Simulation summary

SrMgPI (space group P3m1, No. 156), Rb substitutional on Sr / the study of a defect (r2SCAN, along one configuration coordinate) / RT width of the acceptor PL band: 0.38 eV / defect Huang-Rhys factor S: 16.5